Calculated properties

SCAN gives Zn in #225 a unit cell volume (4 atoms) of 55.66 Å³ and a volume per atom of 13.91 Å³.
r²SCAN predicts that Cs12Pb11CrBr24Cl12 in P-1 has a unit cell volume (Z = 1) of 2226 Å³.